First-principles data

Crystal & Symmetry & Method & Result \\
\hline
HfFeRhIn & No. 216 & GGA-PBEsol & unit cell volume (Z = 4) 246.8 Å³; volume per atom 15.42 Å³ \\
Sb$_{2}$SeTe$_{2}$ & No. 160 & optB88-vdW & unit-cell volume (hexagonal axes) 482.3 Å³; number of formula units Z 3 \\
TiSiO4 & P63mc & GGA-PBEsol & cell volume 247.2 Å³; number of atoms in the cell 12 \\
Lu$_{2}$ScInGaN$_{5}$ & No. 44 & SevenNet-0+D3(BJ) (machine-learned potential) & cell volume V 239.3 Å³; number of formula units Z 2; volume per atom 11.96 Å³ \\